TaNb2MoC4 (P-1) (P-1 order) was studied in DFT (LDA) (remark: doubtful: it includes the strain energy of another functional's geometry), where its energy difference ΔE with respect to the C2/m ordered configuration equals -2.934 meV/atom.